Simulation summary

SnSi$_{2}$O$_{4}$ (Pmc2$_{1}$, #26) was studied in PBEsol, where its volume of the unit cell (28 atoms) equals 318.5 Å³.

Within vdW-DF-C09, TiCd (P4/nmm) is found to have a volume of the unit cell (Z = 2) of 72.93 Å³ and a volume per atom of 18.23 Å³.

Within r²SCAN, HfCoIr (Imma) is found to have a volume of the unit cell of 183.0 Å³ and a number of formula units Z of 4.

ordered BaPb$_{3}$Se$_{2.5}$S$_{1.5}$ (I4/mmm, #139) was studied in HSE06, where its volume of the unit cell equals 964.4 Å³ and its number of atoms in the cell equals 32.

BeHgZn2S4 (#160) was studied in HSE06, where its volume of the unit cell (hexagonal axes) equals 476.9 Å³ and its number of formula units Z equals 3.

BaCuSb (P6$_{3}$/mmc, #194) was studied in PET-MAD-S 1.6 (machine-learned potential), where its volume of the unit cell (Z = 2) equals 175.3 Å³.

K$_{4}$RuO$_{5}$ (C2, #5) was studied in r²SCAN, where its volume of the unit cell (Z = 2) equals 358.6 Å³ and its volume per atom equals 17.93 Å³.

calcium carbonate (Ama2, #40) was studied in r²SCAN, where its volume of the unit cell (Z = 4) equals 246.2 Å³.

cesium metavanadate (Pbcm, #57) was studied in revTPSS, where its volume of the unit cell equals 404.4 Å³ and its number of atoms in the cell equals 20.

Within PET-MAD-S 1.6+D3(BJ) (machine-learned potential), InRhF$_{6}$ (C2/m, #12) is found to have a volume of the unit cell (16 atoms) of 208.8 Å³.

Within LDA, MnIn$_{4}$ (Im$\bar{3}$m, #229) is found to have a volume of the unit cell of 219.1 Å³, a number of formula units Z of 2 and a volume per atom of 21.91 Å³.

Within PBEsol, In3ScAl2Sb6 (Pmm2) is found to have a volume of the unit cell (12 atoms) of 392.8 Å³ and a volume per atom of 32.74 Å³.

Within PBE, ZnGeSi2P4 (I-4) is found to have a volume of the unit cell of 322.1 Å³ and a number of atoms in the cell of 16.

WMoN$_{2}$ (Cc, #9) was studied in r²SCAN, where its volume of the unit cell equals 326.0 Å³, its number of formula units Z equals 8 and its volume per atom equals 10.19 Å³.

Pd$_{3}$Cu$_{2}$Al (Cmmm, #65) was studied in r²SCAN, where its volume of the unit cell equals 322.1 Å³ and its number of formula units Z equals 4.

Zr$_{5}$FeBi$_{2}$ (Pbam, #55) was studied in r²SCAN, where its volume of the unit cell equals 361.8 Å³, its number of formula units Z equals 2 and its volume per atom equals 22.61 Å³.